Simulation summary

## CsTlP₂S₆ [Pmmn, orthorhombic]
r2SCAN results
total spin moment: 0.00 μB per formula unit

## TbTiSi [P4/nmm, tetragonal]
PBEsol results
remark: 4f moments left out
total spin moment: 0.00 μB per formula unit

## CaNi₂O₃ [Immm, orthorhombic]
r2SCAN results
remark: another spin order may be lower
total spin moment: 4.00 μB per formula unit

## nickel dibromide (NiBr₂) [R3̄m, rhombohedral]
rev-vdW-DF2 results
remark: other calculations of this phase find no net moment
total spin moment: 2.00 μB per formula unit